{"compound": "TiWTc₂", "space_group": "Fm3̄m, no. 225", "method": "r2SCAN", "electrical resistivity due to phonon scattering at 300 K in the direction of highest conductivity, calculated with r²SCAN [micro-ohm cm]": 7.73, "ratio of the largest to the smallest principal resistivity calculated with r2SCAN": 1, "r2SCAN electron-phonon resistivity at 77 K in the Ziman approximation [micro-ohm cm]": 0.82, "phonon-limited (1/ρ)(dρ/dT) at T = 300 K from r2SCAN [% per K]": 0.39, "Drude relaxation time at 300 K [fs]": 34.2, "intraband plasma energy at the r2SCAN level [eV]": 4.30}
{"compound": "Ba₂PtH₄", "space_group": "I4/mmm, no. 139", "method": "r2SCAN", "electrical resistivity due to phonon scattering at 300 K in the direction of highest conductivity, calculated with r²SCAN [micro-ohm cm]": 26.72}
{"compound": "CrB-type ThPt", "method": "r2SCAN", "electrical resistivity due to phonon scattering at 300 K in the direction of highest conductivity, calculated with r²SCAN [micro-ohm cm]": 13.79, "ratio of the largest to the smallest principal resistivity calculated with r2SCAN": 1.22, "r2SCAN electron-phonon resistivity at 77 K in the Ziman approximation [micro-ohm cm]": 3.26, "phonon-limited (1/ρ)(dρ/dT) at T = 300 K from r2SCAN [% per K]": 0.34, "Drude relaxation time at 300 K [fs]": 12.6, "intraband plasma energy at the r2SCAN level [eV]": 5.13}
{"compound": "SrPd₂Al₃", "space_group": "P6/mmm, no. 191", "method": "r2SCAN", "electrical resistivity due to phonon scattering at 300 K in the direction of highest conductivity, calculated with r²SCAN [micro-ohm cm]": 14.95}
{"compound": "ε-ZrH2", "space_group": "I4/mmm", "method": "r2SCAN", "electrical resistivity due to phonon scattering at 300 K in the direction of highest conductivity, calculated with r²SCAN [micro-ohm cm]": 15.11, "ratio of the largest to the smallest principal resistivity calculated with r2SCAN": 1.02, "Ziman resistivity ρe-ph at T = 77 K [micro-ohm cm]": 2.48, "phonon-limited (1/ρ)(dρ/dT) at T = 300 K from r2SCAN [% per K]": 0.398, "Drude mean free time of electrons at 300 K from the r2SCAN functional [fs]": 22.9, "intraband plasma energy at the r2SCAN level [eV]": 3.73}
{"compound": "LaCoGe2Si", "space_group": "I4mm", "method": "r2SCAN", "electrical resistivity due to phonon scattering at 300 K in the direction of highest conductivity, calculated with r²SCAN [micro-ohm cm]": 20.31, "ratio of the largest to the smallest principal resistivity calculated with r2SCAN": 1.13, "r2SCAN electron-phonon resistivity at 77 K in the Ziman approximation [micro-ohm cm]": 2.86, "phonon-limited (1/ρ)(dρ/dT) at T = 300 K from r2SCAN [% per K]": 0.378, "Drude relaxation time at 300 K [fs]": 15.1, "intraband plasma energy at the r2SCAN level [eV]": 3.84}
{"compound": "Zr₂CdC", "space_group": "P6₃/mmc, no. 194", "method": "r2SCAN", "electrical resistivity due to phonon scattering at 300 K in the direction of highest conductivity, calculated with r²SCAN [micro-ohm cm]": 20.32, "ratio of the largest to the smallest principal resistivity calculated with r2SCAN": 5.91, "r2SCAN electron-phonon resistivity at 77 K in the Ziman approximation [micro-ohm cm]": 4.69, "phonon-limited (1/ρ)(dρ/dT) at T = 300 K from r2SCAN [% per K]": 0.38, "Drude mean free time of electrons at 300 K from the r2SCAN functional [fs]": 11.1, "intraband plasma energy at the r2SCAN level [eV]": 3.96}
{"compound": "diiridium phosphide", "space_group": "Fm3̄m, no. 225", "method": "r2SCAN", "electrical resistivity due to phonon scattering at 300 K in the direction of highest conductivity, calculated with r²SCAN [micro-ohm cm]": 3.83, "ratio of the largest to the smallest principal resistivity calculated with r2SCAN": 1, "Ziman resistivity ρe-ph at T = 77 K [micro-ohm cm]": 0.62, "phonon-limited (1/ρ)(dρ/dT) at T = 300 K from r2SCAN [% per K]": 0.37, "Drude mean free time of electrons at 300 K from the r2SCAN functional [fs]": 20.3, "intraband plasma energy at the r2SCAN level [eV]": 7.94}
{"compound": "Nb₂BS MAX phase", "method": "r2SCAN", "electrical resistivity due to phonon scattering at 300 K in the direction of highest conductivity, calculated with r²SCAN [micro-ohm cm]": 17.31, "ratio of the largest to the smallest principal resistivity calculated with r2SCAN": 1.43, "r2SCAN electron-phonon resistivity at 77 K in the Ziman approximation [micro-ohm cm]": 2.08, "phonon-limited temperature coefficient of resistivity α (300 K) [% per K]": 0.40, "Drude mean free time of electrons at 300 K from the r2SCAN functional [fs]": 10.4, "intraband plasma energy at the r2SCAN level [eV]": 4.95}
{"compound": "Ca₂Pt₃", "space_group": "Immm, no. 71", "method": "r2SCAN", "electrical resistivity due to phonon scattering at 300 K in the direction of highest conductivity, calculated with r²SCAN [micro-ohm cm]": 9.64, "ratio of the largest to the smallest principal resistivity calculated with r2SCAN": 2.39, "r2SCAN electron-phonon resistivity at 77 K in the Ziman approximation [micro-ohm cm]": 2.61, "phonon-limited (1/ρ)(dρ/dT) at T = 300 K from r2SCAN [% per K]": 0.348, "Drude relaxation time at 300 K [fs]": 26.7, "intraband plasma energy at the r2SCAN level [eV]": 3.73}
{"compound": "Sr₂Pd₂Cd", "space_group": "Immm, no. 71", "method": "r2SCAN", "electrical resistivity due to phonon scattering at 300 K in the direction of highest conductivity, calculated with r²SCAN [micro-ohm cm]": 8.72, "ratio of the largest to the smallest principal resistivity calculated with r2SCAN": 1.85, "Ziman resistivity ρe-ph at T = 77 K [micro-ohm cm]": 2.43, "phonon-limited (1/ρ)(dρ/dT) at T = 300 K from r2SCAN [% per K]": 0.344, "Drude mean free time of electrons at 300 K from the r2SCAN functional [fs]": 19.2, "intraband plasma energy at the r2SCAN level [eV]": 4.69}
{"compound": "Li₅MgSi₂", "space_group": "P4̄m2, no. 115", "method": "r2SCAN", "electrical resistivity due to phonon scattering at 300 K in the direction of highest conductivity, calculated with r²SCAN [micro-ohm cm]": 16.30, "ratio of the largest to the smallest principal resistivity calculated with r2SCAN": 1, "r2SCAN electron-phonon resistivity at 77 K in the Ziman approximation [micro-ohm cm]": 1.58, "phonon-limited temperature coefficient of resistivity α (300 K) [% per K]": 0.41, "Drude mean free time of electrons at 300 K from the r2SCAN functional [fs]": 15.5, "intraband plasma energy at the r2SCAN level [eV]": 4.40}
{"compound": "LiYCu2P2", "space_group": "P-3m1", "method": "r2SCAN", "electrical resistivity due to phonon scattering at 300 K in the direction of highest conductivity, calculated with r²SCAN [micro-ohm cm]": 37.66}
{"compound": "LaGa2", "space_group": "P6/mmm", "method": "r2SCAN", "electrical resistivity due to phonon scattering at 300 K in the direction of highest conductivity, calculated with r²SCAN [micro-ohm cm]": 44.23, "ratio of the largest to the smallest principal resistivity calculated with r2SCAN": 2.09, "r2SCAN electron-phonon resistivity at 77 K in the Ziman approximation [micro-ohm cm]": 11.33, "phonon-limited (1/ρ)(dρ/dT) at T = 300 K from r2SCAN [% per K]": 0.34, "Drude mean free time of electrons at 300 K from the r2SCAN functional [fs]": 6.2, "intraband plasma energy at the r2SCAN level [eV]": 3.84}
{"compound": "LiPd2Be", "space_group": "Fm-3m", "method": "r2SCAN", "electrical resistivity due to phonon scattering at 300 K in the direction of highest conductivity, calculated with r²SCAN [micro-ohm cm]": 4.38, "ratio of the largest to the smallest principal resistivity calculated with r2SCAN": 1, "r2SCAN electron-phonon resistivity at 77 K in the Ziman approximation [micro-ohm cm]": 0.51, "phonon-limited (1/ρ)(dρ/dT) at T = 300 K from r2SCAN [% per K]": 0.41, "Drude mean free time of electrons at 300 K from the r2SCAN functional [fs]": 25.0, "intraband plasma energy at the r2SCAN level [eV]": 6.68}
{"compound": "Mg₂Rh₄TlSn", "space_group": "P4/mmm, no. 123", "method": "r2SCAN", "electrical resistivity due to phonon scattering at 300 K in the direction of highest conductivity, calculated with r²SCAN [micro-ohm cm]": 4.45, "ratio of the largest to the smallest principal resistivity calculated with r2SCAN": 1.02, "r2SCAN electron-phonon resistivity at 77 K in the Ziman approximation [micro-ohm cm]": 0.72, "phonon-limited (1/ρ)(dρ/dT) at T = 300 K from r2SCAN [% per K]": 0.36, "Drude relaxation time at 300 K [fs]": 57.9, "intraband plasma energy at the r2SCAN level [eV]": 4.33}
{"compound": "Ca₂CoRhH₆", "space_group": "Fm3̄m, no. 225", "method": "r2SCAN", "electrical resistivity due to phonon scattering at 300 K in the direction of highest conductivity, calculated with r²SCAN [micro-ohm cm]": 3.88, "ratio of the largest to the smallest principal resistivity calculated with r2SCAN": 1, "r2SCAN electron-phonon resistivity at 77 K in the Ziman approximation [micro-ohm cm]": 0.38, "phonon-limited (1/ρ)(dρ/dT) at T = 300 K from r2SCAN [% per K]": 0.626, "Drude mean free time of electrons at 300 K from the r2SCAN functional [fs]": 54.8, "intraband plasma energy at the r2SCAN level [eV]": 4.80}
{"compound": "Ti₂ZnAl₅", "space_group": "I4/mmm, no. 139", "method": "r2SCAN", "electrical resistivity due to phonon scattering at 300 K in the direction of highest conductivity, calculated with r²SCAN [micro-ohm cm]": 10.68, "ratio of the largest to the smallest principal resistivity calculated with r2SCAN": 1.07, "r2SCAN electron-phonon resistivity at 77 K in the Ziman approximation [micro-ohm cm]": 0.83, "phonon-limited (1/ρ)(dρ/dT) at T = 300 K from r2SCAN [% per K]": 0.414, "Drude mean free time of electrons at 300 K from the r2SCAN functional [fs]": 18.6, "intraband plasma energy at the r2SCAN level [eV]": 4.84}
{"compound": "ScTiAl6", "space_group": "P4/mmm", "method": "r2SCAN", "electrical resistivity due to phonon scattering at 300 K in the direction of highest conductivity, calculated with r²SCAN [micro-ohm cm]": 9.17, "ratio of the largest to the smallest principal resistivity calculated with r2SCAN": 1.32, "r2SCAN electron-phonon resistivity at 77 K in the Ziman approximation [micro-ohm cm]": 0.83, "phonon-limited (1/ρ)(dρ/dT) at T = 300 K from r2SCAN [% per K]": 0.411, "Drude mean free time of electrons at 300 K from the r2SCAN functional [fs]": 18.7, "intraband plasma energy at the r2SCAN level [eV]": 4.89}